PBEsol predicts that tetragonal FePtPdMn (No. 119) has a cell volume V (Z = 2) of 108.5 Å³ and a volume per atom of 13.56 Å³.
r²SCAN predicts that bixbyite neodymium oxide has a cell volume V of 1381 Å³, a number of formula units Z of 16 and a volume per atom of 17.26 Å³.
r2SCAN+D3(BJ) gives triclinic Zr3S2Te2Se2 (No. 1) a cell volume V (Z = 1) of 243.2 Å³.
r2SCAN+rVV10 predicts that trigonal Mg2P2Se6 (No. 162) has a cell volume V (Z = 1) of 240.7 Å³.